Crystal, Space group, Method, Result
tetragonal potassium iron vanadium oxide K2FeV2O7, No. 113, r2SCAN+U, mass density 2.84 g/cm3; decomposition energy (negative if stable) -4 meV/atom
2H delafossite silver aluminate, -, DFT-r2SCAN, mass density 6.29 g/cm3; decomposition energy (negative if stable) -59 meV/atom; cohesive energy 5.22 eV atom⁻¹